Computed values

Task: estimate the r²SCAN+U result for ZnFeSi2O6 (space group C2/c, monoclinic) (T/K = 300).
Answer: lattice thermal conductivity 5.3 W/(m K), isotopically pure lattice thermal conductivity 5.3 W/(m K), lattice thermal conductivity in 100 nm grains 3.9 W/(m K), lattice thermal diffusivity 2.1 mm²/s, isochoric heat capacity 2.47 MJ/(m³ K) and heat capacity weighted anharmonic linewidth percent of frequency 2.1

Q: What does r²SCAN give for Na3La9O3(BO3)8 (space group P-62m) (at 300 K)?
A: The lattice thermal conductivity (a) is 2.2 W/(m K), the lattice thermal conductivity (b) is 2.2 W/(m K) and the lattice thermal conductivity (c) is 2.0 W/(m K).